| formula | functional | shortfall of the RPA's cohesive energy [eV per atom] |
|---|---|---|
| antiperovskite Mg3SbN | derived from diffusion Monte Carlo on cohesion (with LDA's fixed nodes) and from the RPA on formation and cohesion (on r2SCAN's orbitals) | 0.00 |